formula  symmetry  case  functional  K0 [GPa]
B2 RuSi  -  -  DFT (PBEsol)  279
Zn2STe  P3m1  +2% biaxial strain in the (0001) plane  DFT (PBEsol)  53
trigonal Zr4GdKS6  P-3m1  -  DFT (r2SCAN)  90
tetragonal ordered Sc0.5Al0.5N  P4/nmm  -  DFT (PBEsol)  224
trigonal NbVCN  P3m1  -  DFT (PBEsol)  321
CsCl-type NiBe  -  -  PET-OMAD-S (machine-learned potential)  178
tetragonal Ru2NdSi2  I4/mmm  -  DFT (r2SCAN)  142
tetragonal ReTaN  P4/nmm  -  DFT (r2SCAN)  360
NaTiS2  R-3m  -  PET-OMAD-S (machine-learned potential)  64
cubic Na3Sb  -  -  DFT (r2SCAN)  24
BaHfP2  R-3m  -  DFT (r2SCAN)  77
NdCuGa  Pnma  -  DFT (PBE)  66
CsCl-type MgPd  Pm-3m  -  DFT (r2SCAN)  104
tetragonal NbTi5Sb2  P-4m2  -  DFT (PBE)  127
ZnGeN2  R-3m  -  PET-OMat-S (machine-learned potential)  193
YScN2  P4/mmm  -  DFT (PBEsol)  186